Computed values

| formula | symmetry | case | functional | remark | result |
|---|---|---|---|---|---|
| CoNiCuAl3 | #156 | +1.6% isotropic strain within the (11-20) plane | LDA | - | density of electronic states g(E) within roughly 0.2 eV on either side of the Fermi level 0.410 states/eV per atom |
| Ba2CuFe2F14 | #15 | - | HSE06 | - | theoretical smallest valence-to-conduction band separation at the same k-point 0.14 eV |
| Sr2MgWO6 | C2/m | - | r2SCAN | - | band gap pressure coefficient 9.6 meV/GPa; theoretical V(dE_g/dV) -1.39 eV; theoretical dE_g^dir/d ln V -1.42 eV; bulk modulus B 144 GPa |
| Al2TiO5(010) [Cmcm] with a SrHg(110) [Pm-3m] overlayer | - | - | r²SCAN+rVV10 | this method failed a lab check: work of separation | work of separation 1.09 J m-2 |